DFT results

According to r²SCAN+rVV10 with HSE06 band edges, Ru (0001) bonded to diamond-structured C (110) has an electron barrier of 4.13 eV.

At the r²SCAN with hybrid band edges level, the interface between amorphous P₀.₇Hf₀.₃O₂.₃₅ and GaN (remark: a learned potential made the glass; this method failed a lab check: barrier for electrons) shows an electron barrier of 3.94 eV.

At the r²SCAN with HSE06 band edges level, Mo2B on GaAs(001) (remark: this method failed its lab check) shows an electron barrier of 0.51 eV and a hole barrier of 0.71 eV.

At the r²SCAN with HSE06 band edges level, ZrGe on diamond(001) (remark: this method failed its lab check) shows an electron barrier of 3.77 eV and a hole barrier of 1.52 eV.

According to DFT-HSE06, F_i at the PtSi(110)/Si₀.₅Ge₀.₅(111) interface (incorporated dose: 1.25x10^14 at/cm2) (remark: another sort of site lies lower; the Fermi level reaches a band edge; a lone dopant may differ; an idealized interface; the same calculation in r2SCAN failed its lab check) has an electron barrier of 0.98 eV and a hole barrier of -0.06 eV.

According to r²SCAN+rVV10 with HSE06 band edges, a TiSi₂ (111) (Fddd)/hexagonal LaBr₃ (10-10) stack (remark: this method failed a lab check: a barrier's change between two metals on one substrate) has an electron barrier of 1.48 eV and a hole barrier of 2.93 eV.

At the r²SCAN+rVV10 with HSE06 band edges level, P63/mmc Er(10-11) on P21/c Ba2Bi2O5(011) (remark: this method failed a lab check: a barrier's change between two metals on one substrate; 4f levels left out) shows an electron barrier of 0.43 eV and a hole barrier of 2.30 eV.

According to r²SCAN+rVV10 with HSE06 band edges, Fm-3m NbN(100) on I-42d AgAlSe2(101) (remark: this method failed a lab check: a barrier's change between two metals on one substrate) has an electron barrier of 0.54 eV and a hole barrier of 1.77 eV.

At the r²SCAN+rVV10 with HSE06 band edges level, Mo (110) bonded to CaMoO₄ (001) shows an electron barrier of 0.559 eV.

At the r²SCAN+rVV10 with HSE06 band edges level, a cubic MgAg (100)/cubic GaSb (110) stack (remark: this method failed a lab check: a barrier's change between two metals on one substrate) shows an electron barrier of 0.55 eV and a hole barrier of 0.06 eV.

At the r²SCAN with HSE06 band edges level, IrGe on top of InP (001) (remark: this method failed a lab check: a barrier's change between two contacts on one III–V crystal; this method failed a lab check: a barrier's change between two nitrides or other such compounds on Si or Ge) shows an electron barrier of 0.43 eV and a hole barrier of 0.90 eV.

According to r²SCAN+rVV10 with HSE06 band edges, a tetragonal TiAl₃ (112)/trigonal GaPO₄ (10-10) stack (remark: this method failed a lab check: a barrier's change between two metals on one substrate) has an electron barrier of 0.59 eV and a hole barrier of 6.13 eV.

According to r²SCAN+rVV10 with HSE06 band edges, Pt (111) bonded to Y₂SiO₅ (001) has an electron barrier of 4.09 eV.

At the r²SCAN with HSE06 band edges level, Al on top of α-Ga₂O₃ (0001) (remark: this method failed its lab check) shows an electron barrier of -0.29 eV and a hole barrier of 4.91 eV.

According to r²SCAN with HSE06 band edges, TaNi₃ on top of Si (110) (remark: this method failed its lab check) has an electron barrier of 0.51 eV and a hole barrier of 0.61 eV.

According to r²SCAN+rVV10 with HSE06 band edges, a fluorite-type PrH₂ (111)/monoclinic LaVO₄ (010) stack (remark: this method failed a lab check: a barrier's change between two metals on one substrate; 4f levels left out) has an electron barrier of 0.59 eV and a hole barrier of 4.52 eV.

According to r²SCAN+rVV10 with HSE06 band edges, Nb(110) on HfO2(001) (tetragonal zirconia structure) has an electron barrier of 1.68 eV.

According to r²SCAN with HSE06 band edges, Rh2Si on AlGaSb2(110) (remark: this method failed a lab check: a barrier's change between two contacts on one III–V crystal; this method failed a lab check: a barrier's change between two nitrides or other such compounds on Si or Ge) has an electron barrier of 0.47 eV and a hole barrier of 0.37 eV.

According to r²SCAN with HSE06 band edges, HfGe on top of SiGe (001) has an electron barrier of 0.61 eV and a hole barrier of 0.43 eV.

According to r²SCAN+rVV10 with HSE06 band edges, a tetragonal TiAl (101)/cubic Gd₂O₃ (110) stack (remark: this method failed a lab check: a barrier's change between two metals on one substrate; 4f levels left out) has an electron barrier of 1.46 eV and a hole barrier of 3.93 eV.

At the r²SCAN with hybrid band edges level, the interface between amorphous ZrO₁.₂₂N₀.₅₂ and 4H-SiC (remark: a learned potential made the glass; this method failed a lab check: barrier for electrons) shows an electron barrier of -0.39 eV.

At the r²SCAN+rVV10 with HSE06 band edges level, a tetragonal Hf₃Ge₂ (100)/cubic RbBr (110) stack (remark: this method failed a lab check: a barrier's change between two metals on one substrate) shows an electron barrier of 0.62 eV and a hole barrier of 4.74 eV.

At the r²SCAN+rVV10 with HSE06 band edges level, Fm-3m ZrB12(111) on R-3m Ba2PCl(0001) (remark: this method failed a lab check: a barrier's change between two metals on one substrate) shows an electron barrier of 1.46 eV and a hole barrier of 0.358 eV.

According to r²SCAN+rVV10 with HSE06 band edges, a cubic FeCo (110)/rhombohedral RbErS₂ (10-14) stack (remark: this method failed a lab check: a barrier's change between two metals on one substrate; 4f levels left out) has an electron barrier of 0.63 eV and a hole barrier of 2.54 eV.

At the r²SCAN+rVV10 with HSE06 band edges level, Pm-3m CoGa(110) on F-43m GaAs(110) (remark: this method failed a lab check: a barrier's change between two metals on one substrate) shows an electron barrier of 0.316 eV and a hole barrier of 0.990 eV. In experiments on CoGa on GaAs, the Schottky barrier for electrons is 0.76 eV (contact codeposited in UHV).

According to r²SCAN+rVV10 with HSE06 band edges, a fcc Pt (111)/tetragonal GeO₂ (100) stack (remark: this method failed a lab check: a barrier's change between two metals on one substrate) has an electron barrier of 0.621 eV and a hole barrier of 3.13 eV.

At the r²SCAN+rVV10 with HSE06 band edges level, TiN(001) on LiCl(110) (rock salt structure) shows an electron barrier of 2.99 eV.

At the r²SCAN with HSE06 band edges level, V₃Ge on top of GaN (0001) (remark: this method failed its lab check) shows an electron barrier of 1.64 eV and a hole barrier of 1.51 eV.

According to r²SCAN+rVV10 with HSE06 band edges, Sn (100) bonded to KBr (001) has an electron barrier of 2.81 eV.

According to r²SCAN+rVV10 with HSE06 band edges, C2/m Nb2Se(100) on F-43m CuI(110) (remark: this method failed a lab check: a barrier's change between two metals on one substrate) has an electron barrier of 1.78 eV and a hole barrier of 0.780 eV.

At the r²SCAN with HSE06 band edges level, YGe on SiGe(110) shows an electron barrier of 0.73 eV and a hole barrier of 0.31 eV.

At the r²SCAN with HSE06 band edges level, TiGe2 on InGaAs2(110) (remark: this method failed a lab check: a barrier's change between two contacts on one III–V crystal; this method failed a lab check: a barrier's change between two nitrides or other such compounds on Si or Ge) shows an electron barrier of 0.00407 eV and a hole barrier of 0.515 eV.